DFT results

Crystal, Space group, Functional, Result
WMoCSi, No. 25, vdW-DF2, unit cell volume (Z = 1) 55.42 Å³; volume per atom 13.86 Å³
Dy2CoCrO6, P21/c, BEEF-vdW, unit cell volume 219.0 Å³; number of formula units Z 2
FeB, Cmcm, GGA-PBEsol, unit cell volume (8 atoms) 61.81 Å³; volume per atom 7.726 Å³
KLaFeCl6, No. 149, r²SCAN, unit cell volume (Z = 1) 275.4 Å³